Simulation summary

When a neutral Ga-on-Ag antisite defect (site 2 of 4) in Ag5Ga3Sr2 in P-4m2 (30-atom cell, μ_i = μ_i(pure element)) is calculated with HSE06 hybrid DFT (remark: doubtful: it includes the strain energy of another functional's geometry), the ΔE_f is -0.20 eV.

We ran DFT-LDA on a neutral Hf vacancy in half-Heusler HfRhAs in F-43m (24-atom cell, from the pure elements) (remark: doubtful: it includes the strain energy of another functional's geometry) and found that its ΔE_f is 4.85 eV.

When a neutral O vacancy in CuSc3O6 in Ia-3 (O-rich) is calculated with r2SCAN meta-GGA, the ΔE_f is 1.77 eV.

When a neutral S vacancy defect (site 1 of 3) in HfPt2S3Se3 in P3m1 (36-atom cell, μ_i = μ_i(pure element)) is calculated with r2SCAN+D3(BJ)-ATM+SOC, the ΔE_f is 2.47 eV.